| Formula | Symmetry | Method | Remark | Result |
|---|---|---|---|---|
| Hf24Ge7O60(CO4) | P-42m | r2SCAN meta-GGA | - | cell volume 1029 Å³; number of formula units Z 1 |
| Sc8Zr3Fe4 | #225 | DFT (PBE) | - | cell volume (Z = 8) 2292 Å³; volume per atom 19.10 Å³ |
| BaAgPS4 | #82 | r2SCAN meta-GGA | doubtful: it relaxed to a cell whose proportions differ from the given one's by over 8% | volume of the unit cell 406.6 Å³; number of formula units Z 2; volume per atom 29.05 Å³ |
| Rb2Pd3Se4 | #69 | HISS | - | unit cell volume 1000 Å³; number of atoms in the cell 36 |
| ZrAuMg4 | #191 | r2SCAN+SOC | - | unit cell volume 118.8 Å³; number of atoms in the cell 6; volume per atom 19.80 Å³ |
| ZrTi2NiSi4 | #25 | PET-OMat-S (machine-learned potential) | - | unit cell volume 120.9 Å³; number of formula units Z 1 |
| InGeP | #156 | HSE06 hybrid DFT | - | conventional cell volume 148.7 Å³; number of formula units Z 2; volume per atom 24.78 Å³ |
| Sb2S3 | #164 | vdW-DF3-opt1 | - | unit-cell volume 122.3 Å³; number of atoms in the cell 5 |
| Ba3N2 | #12 | r2SCAN meta-GGA | - | unit cell volume 1281 Å³; number of atoms in the cell 40 |
| AgInGeSe4 | #82 | HSE06 hybrid DFT | - | volume of the unit cell 377.5 Å³; number of formula units Z 2 |
| UB2 | P6/mmm | r2SCAN+rVV10 | - | unit cell volume (3 atoms) 33.18 Å³ |
| NiSn | Pnma | DFT (PBEsol) | - | cell volume V 129.5 Å³; number of formula units Z 4; volume per atom 16.19 Å³ |
| CsAu2As | #74 | r2SCAN meta-GGA | - | unit cell volume 609.3 Å³; number of atoms in the cell 16 |
| CsRbH2 | #123 | r2SCAN+rVV10 | - | unit cell volume (4 atoms) 116.1 Å³ |
| Ba4Cu2P3Cl3 | #12 | DFT (PBEsol) | - | unit cell volume 685.1 Å³; number of formula units Z 2; volume per atom 28.54 Å³ |
| KZrF5 | #71 | DFT (PBEsol) | - | unit cell volume (Z = 2) 283.4 Å³ |
| VOF | Pmn21 | r2SCAN+U | - | volume of the unit cell 198.0 Å³; number of formula units Z 6 |
| Ir2Ni | #164 | DFT (PBEsol) | - | unit cell volume 39.00 Å³; number of atoms in the cell 3 |
| Cd2Fe3Si | #166 | DFT (PBEsol) | - | cell volume V (hexagonal axes) 247.8 Å³; number of formula units Z 3 |
| ScGaAs2 | #166 | PW91 | - | unit cell volume (hexagonal axes) 248.6 Å³; number of formula units Z 3; volume per atom 20.72 Å³ |
| SnO2 | #186 | PBE+D3 | - | unit-cell volume 78.80 Å³; number of formula units Z 2 |
| Li2O | Fm-3m | r2SCAN+D3(BJ) | - | unit-cell volume 96.33 Å³; number of atoms in the cell 12; volume per atom 8.027 Å³ |
| zinc-blende ZnSe | F-43m | DFT-LDA | - | volume of the conventional unit cell 171.8 Å³; number of atoms in the cell 8 |
| rock-salt NaCl | Fm-3m | WC | - | volume of the conventional unit cell (8 atoms) 176.4 Å³; volume per atom 22.05 Å³ |